DFT results

* AgPd3 (I4/mmm): DFT (PBEsol) (remark: doubtful) intraband plasma energy for polarisation parallel to the c axis 4.207 eV